compound & symmetry & method & energy above hull [meV/atom] & cohesive energy [eV/atom] & states at Fermi level [per eV per atom] & unenhanced Sommerfeld coefficient [mJ/(mol K²)] & density [g/cm³] \\
\hline
Mg2CuIn & P63/mmc & r²SCAN & 42 & 2.52 & 0.26 & 2.48 & 4.92 \\